CrAgAl2 in Pmma; r²SCAN; magnetic moment 0.00 μB/formula unit
Mg$_5$Ni$_3$Mn$_4$O$_7$ in P4/mmm, #123; r²SCAN (remark: the magnetic order is undecided); magnetic moment 19.66 μB/formula unit